DFT results

Q: What does Boltzmann equation in r2SCAN give for Ag3LiSi2P4 (C2) (temperature: 300)?
A: The average relative linewidth ⟨Γ/ω⟩ at 300 K from the r2SCAN phonon Boltzmann equation is 8.90 %.